Crystal  Symmetry  Theory  RMS Fermi velocity [×10⁵ m/s]  ħω_p (max) [eV]
Y₅Ag₂In  No. 140  DFT (r2SCAN)  1.85  2.08